DFT results

crystal, space group, system, theory, remark, result
BaCsB3O6, No. 150, "O vacancy defect, 6g site at (0.09, 0.5, 0.7), under growth conditions most favorable to the defect", r2SCAN with HSE06 band edges, further charges may be stable, formation energy at the VBM for charge state +2 -3.58 eV; formation energy at the VBM for charge state +1 -0.73 eV; formation energy at the VBM for charge state 0 2.06 eV
RhAsS, Pca21, "(010) surface, 11.5 Å film", r2SCAN, -, calculated lowest direct band-gap energy E_dir 0.454 eV
Cu4Pt3, No. 160, "biaxially strained by +3% in the (10-10) plane, cell otherwise fixed", PBEsol, -, "near-Fermi-level density of states (DOS, window half-width ≈ 0.2 eV) 0.543 states/eV per atom; strain energy 31.91 meV/atom; average in-plane stress (tensile positive) 12.17 GPa"
Al2GaScN4, No. 111, "biaxially strained by +1.5% in the (001) plane, cell otherwise fixed", r2SCAN, -, strain energy 6.239 meV/atom; average in-plane stress (tensile positive) 5.736 GPa
AgCa2Ba, No. 123, -, HISS+SOC, -, "near-Fermi-level density of states (DOS, window half-width ≈ 0.2 eV) 0.867 states/eV per atom; average Fermi velocity 3.449 10⁵ m/s"
baddeleyite-type HfO2, -, Mg dopant on a Hf site paired with an Y dopant on a Hf site, HSE06, the host may rearrange around Mg_Hf–Y_Hf(+2), magnetic moment (q = +2) 3 μ_B
AlPtCoTi, No. 160, "Au dopant on a Pt site, 1 out of 8", LDA, doubtful, total spin magnetic moment of the cell 0.017 μ_B; largest on-site spin moment 0.975 μ_B
CuTi2Zr, No. 71, -, r2SCAN, -, ΔE_hull 101 meV/atom; cohesive energy per atom 4.73 eV/atom; theoretical density 5.98 g/cc
TiCu4Te4(213), No. 121, -, r2SCAN, may be polar, surface energy 0.48 J m-2
NpUBa2S6, No. 14, -, r2SCAN+rVV10, -, ΔE_hull 0.0 meV/atom; cohesive energy per atom 5.53 eV/atom; theoretical density 5.61 g/cc; formation energy with SOC -2.138 eV/atom
LiMn2IrPt2, P4/mmm, -, r2SCAN, -, formation enthalpy -0.42 eV/atom
Zn3Pt4Mn2, No. 12, -, r2SCAN, -, magnetic moment per atom 0.00 μ_B/atom
crystalline Rh3Zr/amorphous HfO2, -, -, r2SCAN with HSE06 band edges, a learned potential made the glass; doubtful, hole injection barrier 3.602 eV
Zn4CdS5, No. 156, "S vacancy defect, 1b site (1/3, 2/3, 0.77), under the growth conditions most favorable for the defect", r2SCAN with HSE06 band edges, further charges may be stable, formation energy at the VBM for charge state +2 -0.42 eV; formation energy at the VBM for charge state 0 2.46 eV
GaNi2Pt, No. 119, -, rev-vdW-DF2, -, "near-Fermi-level density of states (DOS, window half-width ≈ 0.4 eV) 1.178 states/eV per atom"
rhombohedral SmOF, -, conduction-band electrons, HSE06, -, "Seebeck coefficient (1e+18 cm⁻³ doping, 900 K) -743 uV/K; Seebeck coefficient (1e+19 cm⁻³ doping, 900 K) -544 uV/K; Seebeck coefficient (1e+20 cm⁻³ doping, 900 K) -346 uV/K; Seebeck coefficient (1e+21 cm⁻³ doping, 900 K) -149 uV/K"
Ga5P3Se2S, No. 25, -, r2SCAN, -, max. EO coefficient r_ij 2.70 pm/V; maximum electro-optic figure of merit n³r 60.1 pm/V; maximum electro-optic figure of merit n³r/ε (ε along the field) 5.37 pm/V
La8Sb5Te, No. 82, -, r2SCAN+rVV10, -, La–Sb nearest-neighbor distance 3.21 Å; La–Te nearest-neighbor distance 3.23 Å
Ag2PtBr4, Cmce, -, r2SCAN+rVV10, -, Pt–Br nearest-neighbor distance 2.44 Å; Ag–Br nearest-neighbor distance 2.72 Å
GaB3N4, Imm2, -, rev-vdW-DF2, -, electron effective mass m* 0.58 m₀
MgLa3, No. 221, -, r2SCAN, -, ⟨q_Bader⟩(La) 0.18 e; ⟨q_Bader⟩(Mg) -0.55 e
α-AlF3, R-3c, -, r2SCAN, -, Al 3p orbital occupancy per atom 0.5; barycentre of the filled part of the Al 3p band referenced to the valence band edge E_v -3.50 eV; F 2p orbital occupancy per atom 5.7; barycentre of the filled part of the F 2p band referenced to the valence band edge E_v -1.88 eV
Hf2TeS6, No. 12, "Cl dopant on a S site, on the 4i (0.49, 0, 0.74) site", r2SCAN+rVV10 with HSE06 band edges, -, full width at half maximum of the emission band at room temperature for hole capture at charge -1 0.45 eV
AuHf2C, No. 194, -, r2SCAN, -, "optical dielectric constant (real part, 633 nm) -1.8; Im(ε) at 633 nm 14"